Computed values

Within DFT (r2SCAN), O5 Pa1 Ta1 (space group C2/c, #15) is found to have a volume of the conventional unit cell (Z = 4) of 397.0 Å³ and a volume per atom of 14.18 Å³.
Cs2Na (space group P-3m1) was studied in r2SCAN+rVV10, where its cell volume (3 atoms) equals 270.5 Å³ and its volume per atom equals 90.18 Å³.
Ca4 Cu1 Se5 (space group Immm, #71) was studied in DFT (r2SCAN), where its unit cell volume (Z = 2) equals 490.1 Å³ and its volume per atom equals 24.51 Å³.
BiO2 (space group C2/c) was studied in r2SCAN+rVV10, where its unit cell volume equals 335.8 Å³ and its number of atoms in the cell equals 24.